DFT results

PBEsol+DMFT gives tetragonal Zr₂Ta₃NbN₂ (space group #99) (-0.8% isotropic strain within the (001) plane) a Sommerfeld coefficient γ of 10.896 mJ/(mol K²).
PBEsol+DMFT gives tetragonal W₃VGeSi₇ (space group #99) a Sommerfeld coefficient γ of 6.34 mJ/(mol K²).
PBEsol+DMFT predicts that orthorhombic HfNiGe (space group #62) has a Sommerfeld coefficient γ of 1.221 mJ/(mol K²).
PBEsol+DMFT predicts that a (110)-oriented surface of orthorhombic Ti₃GaO (space group #63) (thickness t = 5.9 Å) has a Sommerfeld coefficient γ of 17.840 mJ/(mol K²).
PBEsol+DMFT gives a (101)-oriented surface of tetragonal SrFe₂P₂ (space group #139) (thickness t = 7.1 Å) a Sommerfeld coefficient γ of 50.85 mJ/(mol K²).
PBEsol+DMFT predicts that rhombohedral HfCoNiSi₃ (space group #160) has a Sommerfeld coefficient γ of 4.920 mJ/(mol K²).
PBEsol+DMFT predicts that monoclinic FePS₄ (space group #12) has a Sommerfeld coefficient γ of 64.02 mJ/(mol K²).
PBEsol+DMFT gives tetragonal Ru₂PtIn (space group #139) a Sommerfeld coefficient γ of 11.148 mJ/(mol K²).
PBEsol+DMFT predicts that corundum-type dititanium trioxide (Ti2O3) (space group #167) has a Sommerfeld coefficient γ of 10.055 mJ/(mol K²).
PBEsol+DMFT predicts that TaNb2SiC4 (space group P3m1) has a Sommerfeld coefficient γ of 10.216 mJ/(mol K²).
PBEsol+DMFT gives tetragonal RuZn₄Cd₂ (space group #139) a Sommerfeld coefficient γ of 8.659 mJ/(mol K²).
PBEsol+DMFT gives tetragonal ZrRu₂Si₂ (space group #139) a Sommerfeld coefficient γ of 4.220 mJ/(mol K²).
PBEsol+DMFT predicts that B19 TiPt (space group #51) has a Sommerfeld coefficient γ of 5.732 mJ/(mol K²).
PBEsol+DMFT gives Hf2TiCN2 (space group Imm2) a Sommerfeld coefficient γ of 4.584 mJ/(mol K²).
PBEsol+DMFT gives a (100)-oriented surface of tetragonal CaNiSb₂ (space group #129) (thickness t = 4.3 Å) a Sommerfeld coefficient γ of 7.552 mJ/(mol K²).
PBEsol+DMFT gives hexagonal YMo₂B₆ (space group #191) a Sommerfeld coefficient γ of 12.960 mJ/(mol K²).